First-principles data

- SrO (P63/mmc): DFT (r2SCAN) unit cell volume (Z = 2) 81.24 Å³
- AgAlSe2 (silver aluminum selenide) (P4_2/m): hybrid DFT (HSE06) unit cell volume (Z = 2) 260.7 Å³
- intermetallic MoPd2 (Cmcm): DFT (r2SCAN) unit cell volume (Z = 4) 178.0 Å³
- niningerite (MgS): MACE-MPA-0+D3(BJ) (machine-learned potential) unit cell volume 136.0 Å³, number of formula units Z 4
- intermetallic Pd5Zn2In (I4/mmm): DFT (r2SCAN) unit cell volume (16 atoms) 239.0 Å³
- PdVO2 (palladium vanadium oxide) (R-3m): DFT (r2SCAN) unit cell volume (hexagonal axes) 135.8 Å³, number of atoms in the cell 12, volume per atom 11.32 Å³
- BaCuAgGeS3Se (P1): hybrid DFT (HSE06) unit cell volume (8 atoms) 195.0 Å³
- Au3Cu2BiIn2Sn (P3m1): PET-OMAD-S (machine-learned potential) unit cell volume 194.5 Å³, number of formula units Z 1, volume per atom 21.61 Å³
- Ga4AlInN6 (Cmmm): PET-OMat-S (machine-learned potential) unit cell volume 244.6 Å³, number of atoms in the cell 24
- Zr2Se (Pnnm): r2SCAN+rVV10 unit cell volume 722.9 Å³, number of formula units Z 12
- Ga3AlP4 (P3m1): MACE-MPA-0 (machine-learned potential) unit cell volume 167.7 Å³, number of atoms in the cell 8
- InGaNSb (P3m1): MACE-MPA-0 (machine-learned potential) unit cell volume (4 atoms) 89.79 Å³
- intermetallic Y3PdCu2 (P4/mmm): r2SCAN+SOC unit cell volume (Z = 1) 126.1 Å³
- ordered In0.5Al0.5Se0.75Te0.25 (Pm): r2SCAN+D3(BJ) unit cell volume 229.0 Å³, number of atoms in the cell 8, volume per atom 28.63 Å³
- intermetallic WRh2Al (P4/mmm): DFT (r2SCAN) unit cell volume 55.69 Å³, number of atoms in the cell 4
- intermetallic MnFe3 (Pmma): DFT-PBEsol unit cell volume (Z = 2) 86.11 Å³